{"formula": "Ag₄GeP₁₀", "sg": "R3m", "case": "at 600 K", "xc": "DFT-r2SCAN", "remark": "metallic, and in good metals electrons carry most of the heat; the lattice part leaves out scattering by electrons, so may be too high", "lattice heat conductivity [W/m·K]": 0.98, "isotopically pure lattice thermal conductivity [W/m·K]": 0.98, "lattice thermal conductivity κL for 100 nm grains [W/m·K]": 0.76, "lattice thermal diffusivity αL [mm²/s]": 0.48, "volumetric heat capacity at constant volume [MJ/(m³ K)]": 2.03, "heat-capacity-weighted anharmonic linewidth (% of frequency)": 6.5}
{"formula": "K₂AgP", "sg": "Cmcm", "case": "at 300 K", "xc": "r2SCAN+rVV10", "single-grain lattice thermal conductivity κl (a axis, 100 nm grain) [W/m·K]": 1.5, "single-grain lattice thermal conductivity κl (b axis, 100 nm grain) [W/m·K]": 1.3, "κL along c in a single 100 nm grain [W/m·K]": 2.0}
{"formula": "Mg₃Pd₂Ga", "sg": "Fd3̄m", "xc": "DFT-r2SCAN", "bulk modulus K [GPa]": 91}
{"formula": "NaPdIO₆", "sg": "P312", "xc": "DFT-r2SCAN", "calculated Eg^dir [eV]": 2.15, "calculated Eg^SOC [eV]": 2.01}
{"formula": "Ca₂RuRhSi₂", "sg": "P4̄m2", "xc": "DFT-r2SCAN", "unscreened intraband plasma energy [eV]": 2.85, "smallest principal value of unscreened ħω_p [eV]": 2.19, "lowest-energy plasmon [eV]": 16.02, "solar absorptance αs (opaque) [%]": 51, "visible light transmission (VLT) through a 10 nm film [%]": 33, "width of the photon-energy range with hyperbolic dispersion [eV]": 0.00}
{"formula": "Li₄Co₃Fe(PO₄)₄", "sg": "Pm", "xc": "r2SCAN+U", "formation energy relative to the convex hull [meV per atom]": 1, "theoretical density [g cm⁻³]": 3.72}
{"formula": "Ta₃C₂", "sg": "R3̄m", "xc": "DFT-r2SCAN", "optical dielectric constant (real part, 633 nm)": 0.95, "optical dielectric constant (imaginary part, 633 nm)": 24}
{"formula": "CaMg₂In₈", "sg": "C2/m", "xc": "DFT-r2SCAN", "C44 [GPa]": 13.4, "C55 [GPa]": 12.8, "C66 [GPa]": 18.7, "C15 [GPa]": 0.0, "C25 [GPa]": 2.9, "C35 [GPa]": -2.8}
{"formula": "Pd3CoAg2", "sg": "P4/mmm", "xc": "DFT-r2SCAN", "unit-cell parameter a [angstrom]": 2.811, "unit-cell parameter c [angstrom]": 11.50, "theoretical density [g cm⁻³]": 10.85, "average nearest-neighbor distance [angstrom]": 2.702, "Co–neighbour distance averaged over the 12 closest atoms [angstrom]": 2.666}
{"formula": "K₃Ce₃ThSe₈", "sg": "R3̄m", "xc": "r2SCAN+rVV10", "per-atom electron population of the occupied K(3p) states": 6.0, "centroid of the occupied K 3p PDOS (E_VBM = 0) [eV]": -14.31, "per-atom electron population of the occupied Ce(5d) states": 1.7, "per-atom electron population of the occupied Ce(4f) states": 1.2, "centroid of the occupied Ce 4f PDOS (E_VBM = 0) [eV]": -0.24, "per-atom electron population of the occupied Th(6d) states": 2.3}
{"formula": "Rh5SnP", "sg": "P4/mmm", "xc": "DFT-r2SCAN", "wavelength of the dip in reflectivity [nm]": 630, "dip reflectance [%]": 53}
{"formula": "La₆SnP₂Te₃", "sg": "C2/m", "xc": "r2SCAN+rVV10", "ħω_p [eV]": 2.95, "root mean square (RMS) electron velocity on the Fermi surface [×10⁵ m/s]": 5.12, "ρλ [×10⁻¹⁶ Ω m²]": 30.1, "lowest Drude plasma frequency [eV]": 2.46, "Drude plasma energy (maximum over directions) [eV]": 3.25, "figure of merit ρλ along the optimal transport axis [×10⁻¹⁶ Ω m²]": 24.9}
{"formula": "Ba₂AmRuO₆", "sg": "Fm3̄m", "xc": "DFT-HSE06", "calculated Eg^dir [eV]": 0.30}
{"formula": "Y₂Ag₂TeSe₃", "sg": "Cm", "xc": "r2SCAN+rVV10", "C11 [GPa]": 105, "C12 [GPa]": 24.7, "C13 [GPa]": 46.8, "C22 [GPa]": 110, "C23 [GPa]": 40.7, "C33 [GPa]": 78.9}
{"formula": "stannite Ag₂ZnSnS₄", "xc": "perturbation theory (r2SCAN)", "high-frequency dielectric constant used as input to AMSET": 6.9}
{"formula": "W0.75Fe0.25", "sg": "Im-3m", "case": "random alloy", "xc": "DFT-r2SCAN", "mean magnitude of ms(Fe) inside atomic spheres [μ_B]": 2.67}